Calculations on I4/m Ga2Te5(101) on F-43m GaP(110) with r2SCAN+rVV10 with HSE06 band edges yield a valence offset (film less substrate) of 0.18 eV and a conduction offset (film less substrate) of -0.54 eV.
Calculations on Ni4RhGa5 (P4/mmm, No. 123) with r2SCAN yield a unscreened plasma energy of free electrons of 5.85 eV, a least unscreened plasma energy over polarisations of 5.30 eV, a lowest plasmon of 18.46 eV, a sunlight absorbed by an opaque piece of 40 %, a daylight through a 10 nm film of 36 % and a width of hyperbolic range of 0.00 eV.